formula & space group & system & functional & result \\
\hline
Ag2CdTiS4 & I-42m, no. 121 & - & r²SCAN & field gradient Vzz (Ag) -2.72 ×10²¹ V/m²; field gradient's asymmetry (Ag) 0.00; field gradient Vzz (Cd) 5.58 ×10²¹ V/m²; field gradient's asymmetry (Cd) 0.00; field gradient Vzz (Ti) 0.92 ×10²¹ V/m²; field gradient's asymmetry (Ti) 0.00 \\
Ta5Cu4Ge4 (1 0 1) surface & I4/m, no. 87 & slab thickness = 3.4 Å & r²SCAN & work function 4.3 eV \\
TaAu & Pmmn, no. 59 & - & r²SCAN & resistivity at 300 K 23 μΩ cm \\
Ir2Cu3 & R-3m, no. 166 & - & r²SCAN & sizes of spin moments (with spin-orbit coupling, Ir) 0.21 μB \\
orthorhombic YF3(010)/cubic LuNiSb(110) interface & - & - & r2SCAN+rVV10 & work of separation 0.82 J/m²; shortest distance across 2.18 Å; interface dipole -0.20 eV \\
La2Rh4InGe3 & P-4m2 & - & r²SCAN & states at the Fermi level per eV per atom of its element (La 5d) 0.82; states at the Fermi level per eV per atom of its element (La 4f) 0.10; states at the Fermi level per eV per atom of its element (Rh 4d) 0.54; states at the Fermi level per eV per atom of its element (In 5s) 0.058; states at the Fermi level per eV per atom of its element (In 5p) 0.54; states at the Fermi level per eV per atom of its element (Ge 4s) 0.056 \\
Cs2MgTiTe4 & Fddd, no. 70 & - & r2SCAN+rVV10 & calculated least direct gap with spin-orbit coupling 1.34 eV \\
C14H8N2O8 & P-1, no. 2 & - & r2SCAN+rVV10 & energy of formation -0.5 eV per atom \\
Ti9Cr4Ni & P63/mmc & - & r²SCAN & nearest neighbours (Ti–Ni) 2.40 Å; nearest neighbours (Cr–Cr) 2.49 Å; nearest neighbours (Ti–Cr) 2.64 Å \\
HgGa4P4Se & R3m, no. 160 & T/K = 300 & r²SCAN & cubic forces at classical thermal displacements percent of harmonic 16; four phonon percent of heat carrying phonons scattering 18; tunnelling percent of conductivity 3 \\
LiTiP2O7 & P21 & - & r2SCAN+U and HSE06 & static permittivity 7 \\
HfZr14Ta & Amm2 & - & r²SCAN & states at the Fermi level per eV per atom of its element (Hf 5d) 0.86; states at the Fermi level per eV per atom of its element (Zr 4d) 0.99; states at the Fermi level per eV per atom of its element (Ta 5d) 0.69 \\